HSE06 with spin–orbit coupling run on Si3As4 (P-43m), electrons finished: peak relaxation-time-normalized power factor at 300 K = 7.3 ×10¹⁰ W/(m K² s), peak relaxation-time-normalized power factor at 600 K = 21 ×10¹⁰ W/(m K² s), peak relaxation-time-normalized power factor at 900 K = 39 ×10¹⁰ W/(m K² s)